Simulation summary

formula, space group, functional, remark, result
VCr2AlB4, "Pmmm, #47", hybrid DFT (HSE06), -, cell volume 68.54 Å³; number of formula units Z 1
MnCo2Al, Fm-3m, HISS, doubtful, cell volume 221.3 Å³; number of atoms in the cell 16
palmierite-type Ba3V2O8, -, r²SCANh, -, "cell volume (hexagonal axes, 39 atoms) 616.2 Å³"
moganite (SiO2), -, r²SCAN+rVV10, -, cell volume (36 atoms) 437.4 Å³
HgZn2SeTe2, "P3m1, #156", SevenNet-l3i5 (machine-learned potential), -, cell volume 179.6 Å³; number of atoms in the cell 6
Cs2Cd2Cl3Br3, "P-6m2, #187", DFT (PBE), -, cell volume 350.8 Å³; number of atoms in the cell 10
PdAu2Bi3, P6322, DFT (r2SCAN), -, cell volume 295.7 Å³; number of formula units Z 2; volume per atom 24.64 Å³
CdHgSSe, R3m, PET-OMAD-S (machine-learned potential), -, cell volume (hexagonal axes) 320.4 Å³; number of formula units Z 3
HfIrRhIn, I-4m2, r²SCAN-L, -, cell volume (8 atoms) 135.7 Å³
LiBi2NbSe6, "C2/m, #12", DFT (PBEsol), -, cell volume 1091 Å³; number of formula units Z 4; volume per atom 27.28 Å³
MoGaO4, I41md, DFT (r2SCAN), -, cell volume (Z = 4) 254.6 Å³
ZrMoPBr, Pmm2, PET-OMAD-S (machine-learned potential), -, cell volume (Z = 1) 75.51 Å³
TiPt4, "I4/m, #87", hybrid DFT (HSE06), -, cell volume 150.9 Å³; number of atoms in the cell 10
AgBO2, "I-42d, #122", DFT (r2SCAN), -, cell volume (16 atoms) 147.5 Å³; volume per atom 9.220 Å³
Ti2C, "P42/mnm, #136", SCAN, -, cell volume (Z = 2) 78.88 Å³
Ta6NbMo5, "Immm, #71", HSEsol, -, cell volume 393.8 Å³; number of atoms in the cell 24; volume per atom 16.41 Å³
HfSi2N4, "P21/m, #11", PET-OMAD-S (machine-learned potential), -, cell volume 171.5 Å³; number of atoms in the cell 14
Ag2GaAlS4, "Aem2, #39", SevenNet-l3i5+D3(BJ) (machine-learned potential), -, cell volume (32 atoms) 683.6 Å³; volume per atom 21.36 Å³
ScTi2Nb, "P4/mmm, #123", DFT (r2SCAN), -, cell volume 77.60 Å³; number of atoms in the cell 4
KVN2, "I-42d, #122", DFT (PBE), -, cell volume (Z = 4) 262.2 Å³
ThCr2Si2-type PrCo2Si2, I4/mmm, DFT (PBE), -, cell volume 157.5 Å³; number of atoms in the cell 10; volume per atom 15.75 Å³
HfTaNi2, "P4/mmm, #123", DFT (PBEsol), -, cell volume 59.42 Å³; number of atoms in the cell 4; volume per atom 14.86 Å³
LiSm2Ir2, "Immm, #71", DFT (r2SCAN), -, cell volume (10 atoms) 206.9 Å³
LaYRh6Ga4, "P6/mmm, #191", PET-OMat-S (machine-learned potential), -, cell volume (Z = 1) 210.9 Å³; volume per atom 17.57 Å³
Hg4S2SeTe, I-42m, DFT (LDA), -, cell volume 443.6 Å³; number of atoms in the cell 16
PdSi, "P4/nmm, #129", SevenNet-0 (machine-learned potential), -, cell volume (Z = 2) 57.73 Å³; volume per atom 14.43 Å³
β-CaCu, -, DFT (r2SCAN), -, cell volume (40 atoms) 943.6 Å³
Sb2InSn, "P4/mmm, #123", PET-OMAD-S (machine-learned potential), -, cell volume (4 atoms) 111.0 Å³
Rb2Sr6Pd, "P-3m1, #164", r²SCAN+rVV10, -, cell volume 495.4 Å³; number of atoms in the cell 9
PtGa2, "P4/n, #85", DFT (r2SCAN), -, cell volume (30 atoms) 511.8 Å³
SrPd3B, "Imma, #74", DFT (r2SCAN), -, cell volume 365.0 Å³; number of atoms in the cell 20
Fe4Pd4Ni, "I4/mmm, #139", EAM (force field), -, cell volume 235.6 Å³; number of atoms in the cell 18; volume per atom 13.09 Å³